First-principles data

HSE gives SrMgZn3 (I-4m2, no. 119) a theoretical VBM–CBM gap of 0.00 eV. r2SCAN+U+rVV10 shifted to the HSE06 gap gives Tl3TiCl6 (P21/c, no. 14) a RI (λ = 589 nm, ⊥ ab plane) of 2.07, a n (E ∥ a, λ = 589 nm) of 2.08 and a RI at 589 nm (along b) of 2.11. HSE predicts that Li5CrBr2Cl6 (Cmmm, no. 65) has a theoretical Eg (direct) of 3.57 eV. r²SCAN predicts that half-Heusler TiPtSn (F-43m) has a fixed-lattice dE_CBM/dT at 300 K of -0.08 meV/K, a ZPR_c at fixed lattice constants of -12 meV and a CBM renormalization at 300 K without thermal expansion of -31 meV. r²SCAN predicts that KCuMoO4(OH) (Pnma, no. 62) has a ρ_calc of 3.85 g/cm3, an energy relative to competing phases of -8 meV per atom and an atomisation energy per atom of 4.72 eV/atom. GGA-PBEsol predicts that nickel(II) sulfide (NiS) (Fm-3m, no. 225) has a density of states within about 0.4 eV of the Fermi energy of 0.689 states/eV per atom and a maximum zone-centre vibrational frequency of the computational cell of 300.1 1/cm. rVV10 predicts that Pb2Sn3HgS6 (Cm) (remark: doubtful: it includes the strain energy of another functional's geometry) has a formation energy from the elements of -0.52 eV/atom. SevenNet-0 (machine-learned potential) predicts that V2CoIrSi2 (P-4m2) has a cell volume per atom of 14.5 Å³/atom. r2SCAN with the coupling to phonons predicts that Ti7NbN8 (Fm-3m, no. 225) has a linear specific heat coefficient at the r2SCAN level of 30.33 mJ/(mol K²). r2SCAN+U+rVV10 shifted to the HSE06 gap gives ordered Na0.5Li0.5MnBr3 (R3, no. 146) a direct absorption edge (α = 1 μm⁻¹) of 5.00 eV, a theoretical absorption onset energy minus bandgap of 0.27 eV, a direct absorption edge (α = 10 μm⁻¹) of 5.15 eV, an α_direct at λ = 589 nm of 0.00 per μm and a maximum theoretical PV efficiency for a 0.5-micrometer-thick absorber (direct absorption only) of 0.0 %. r2SCAN+rVV10 predicts that In2GaAs3 (I-4m2, no. 119) has a phononic thermal conductivity κph parallel to the crystallographic a axis at 300 K from the BTE at the r2SCAN level of 18.57 W/m·K, a lattice thermal cond. κ_latt ∥ b (T = 300 K, r2SCAN, Boltzmann eq.) of 18.57 W/m·K, a c-axis lattice thermal conductivity at 300 K from the Boltzmann transport equation with r2SCAN of 13.85 W/m·K, a cutoff MFP giving half of the total lattice thermal conductivity at 300 K by the BTE with the r2SCAN meta-GGA of 264.8 nm, an isotopically pure average lattice thermal conductivity at 300 K (r2SCAN, BTE) of 17.05 W/m·K and a r2SCAN BTE 4ph share of heat-carrying phonon scattering at T = 300 K of 16.5 %. r2SCAN+U shifted to the HSE06 gap predicts that RbPbCrF6 (P3, no. 143) has an ordinary-ray index of refraction at a wavelength of 589 nm of 1.65 and a refractive index along the c axis at 589 nm of 1.61. r²SCAN gives Co2Ir (Immm, no. 71) a cell volume per atom of 12.4 Å³/atom. GGA-PBEsol gives the (100) rock-salt yttrium arsenide surface (Fm-3m, no. 225) a surface energy γ of 0.78 J/m^2. r2SCAN+rVV10 gives trigonal platinum disulfide (0001) with a trigonal silicon ditelluride (0001) overlayer a minimum interfacial distance of 3.57 Å and an interface dipole of -0.38 eV. r2SCAN + spin-orbit coupling predicts that PbYGaCl6 (P42nm, no. 102) has a band gap Eg including spin-orbit coupling (r2SCAN) of 2.87 eV. r2SCAN shifted to the HSE06 gap gives double perovskite LiPr2OsO6 (remark: 4f levels left out) a theoretical absorption onset energy minus bandgap of 0.31 eV, a direct absorption edge (α = 10 μm⁻¹) of 2.89 eV, an α_direct at λ = 589 nm of 0.00 per μm and a maximum theoretical PV efficiency for a 0.5-micrometer-thick absorber (direct absorption only) of 7.5 %. HSE predicts that Mg2Sb (I4/mmm, no. 139) has a theoretical band-gap energy (incl. SOC) of 0.00 eV. r²SCAN predicts that the (211) bcc barium surface has a vacuum work function of 2.31 eV. Experimentally, Ba (Im-3m) has a work function of 2.51 eV (average of reported values). r2SCAN + spin-orbit coupling gives half-Heusler NbRuSb (F-43m) (remark: The undoped crystal's own electrons and holes change the coefficient by 10 μV/K or more up to 10¹⁸ per cm³ at 600 K and up to 10¹⁹ at 900 K, and the second set's often at heavier doping and lower temperature too. Those values, of which some even have their sign reversed, hang on the gap, and on giving electrons and holes the same relaxation time. HSE06 gives these bands a gap of 1.00 eV) an intrinsic Seebeck coefficient at 300 K with DOS scattering of -856 μV K⁻¹, an intrinsic Seebeck coefficient at 600 K with DOS scattering of -460 μV K⁻¹ and an intrinsic Seebeck coefficient at 900 K with DOS scattering of -318 μV K⁻¹. r²SCAN gives HoNiAl4 (Cmcm, no. 63) a Ho 5d projected DOS at the Fermi level (states/eV per Ho atom) of 0.51, a Ni 3d projected DOS at the Fermi level (states/eV per Ni atom) of 0.27 and an Al 3p projected DOS at the Fermi level (states/eV per Al atom) of 0.21. r²SCAN predicts that Ni2MnSe4 (C2/m, no. 12) has an elastic constant C44 of 35.2 GPa, an elastic constant C55 of 28.6 GPa, an elastic constant C66 of 23.9 GPa, an elastic constant C15 of -5.7 GPa, an elastic constant C25 of -1.2 GPa and an elastic constant C35 of -6.0 GPa. r²SCAN predicts that Sb substituting for Si in Co2FeSi (Fm-3m) (1 in 8) has a net magnetic moment of the simulation cell (spin only) of 48.79 μB and a largest single-site spin moment (m_max) of 3.170 μB. r²SCAN gives MgAg2Sb (P4/mmm, no. 123) a bare plasma frequency ωpl of 6.09 eV, an rms band velocity at the Fermi level of 11.3 ×10⁵ m/s, a ρ·λ of 16.0 ×10⁻¹⁶ Ω m², a smallest intraband plasma frequency of 5.73 eV, a largest intraband plasma frequency of 6.76 eV and a resistivity–mean free path product along the best axis of 14.0 ×10⁻¹⁶ Ω m².